CaAu5Pb2 (space group Immm) | MACE-MPA-0 (machine-learned potential) | conventional cell volume (16 atoms) 387.7 Å³
perovskite KCoF$_3$ | r2SCAN+U | unit cell volume (Z = 1) 67.15 Å³
cubic TaSn (space group P2$_1$3) | r2SCAN+SOC | unit cell volume 159.1 Å³ | number of formula units Z 4
Sr8Ca15ZnSb16 (space group Cm) | HSEsol | unit-cell volume (80 atoms) 2792 Å³
triclinic CaMnBrCl$_5$ (space group P1) | rVV10 | cell volume (Z = 1) 210.8 Å³
Nb4Mn (space group I4/m) | DFT-HSE06 | unit cell volume (10 atoms) 164.7 Å³ | volume per atom 16.47 Å³
rhombohedral Ni$_3$TlSnS$_2$ (space group R-3m) | DFT-r2SCAN | volume of the unit cell (hexagonal axes, 21 atoms) 354.7 Å³ | volume per atom 16.89 Å³
cubic CrAl (space group Fd-3m) | mBEEF | unit cell volume 219.9 Å³ | number of atoms in the cell 16
scheelite-type PbWO4 (space group I41/a) | DFT (LDA) | unit cell volume (24 atoms) 339.2 Å³
Sr2Pt3Si5 (space group Ibam) | DFT-r2SCAN | unit cell volume 724.8 Å³ | number of formula units Z 4 | volume per atom 18.12 Å³
monoclinic ErCl$_3$ (space group C2/m) | r2SCAN0 | unit-cell volume 498.6 Å³ | number of atoms in the cell 16 | volume per atom 31.16 Å³
orthorhombic Y$_3$LiAg$_2$Mg$_3$ (space group Amm2) | DFT-r2SCAN | cell volume V 436.4 Å³ | number of atoms in the cell 18
Rb2CN2 (space group C2/m) | DFT-HSE06 | unit-cell volume 210.8 Å³ | number of formula units Z 2
Nb2SiSSe (space group P3m1) | r2SCAN+D3(BJ) | volume of the unit cell 97.55 Å³ | number of atoms in the cell 5
orthorhombic Li$_5$Cu$_9$Al$_2$Si$_4$ (space group Pmm2) | DFT-r2SCAN | unit-cell volume (Z = 1) 239.6 Å³
V12Ni (space group R-3m) | DFT-r2SCAN | unit-cell volume (hexagonal axes) 524.9 Å³ | number of formula units Z 3
rhombohedral ordered Mg$_{0.25}$Cd$_{0.75}$Te (space group R3m) | DFT (LDA) | conventional cell volume (hexagonal axes) 792.1 Å³ | number of atoms in the cell 24
monoclinic NiPd (space group C2/m) | DFT-r2SCAN | conventional cell volume (24 atoms) 312.5 Å³ | volume per atom 13.02 Å³
hexagonal Sn (space group P6$_3$/mmc) | GFN1-xTB (tight binding) | conventional cell volume 275.7 Å³ | number of atoms in the cell 8
LiScSiO4 (space group Pnma) | DFT-r2SCAN | unit cell volume (28 atoms) 299.0 Å³ | volume per atom 10.68 Å³
orthorhombic LiTaO$_2$F$_2$ (space group Cmmm) | DFT-r2SCAN | unit cell volume (12 atoms) 134.8 Å³ | volume per atom 11.23 Å³
MnGaSi (space group P4/nmm) | SOGGA11 | cell volume 78.55 Å³ | number of formula units Z 2
tetragonal BaMg$_4$Ga$_2$Si (space group P4/mmm) | r2SCAN+rVV10 | volume of the unit cell (Z = 1) 189.6 Å³
CoMg5O6 (space group P3m1) | DFT-PBE | unit cell volume (12 atoms) 147.8 Å³ | volume per atom 12.32 Å³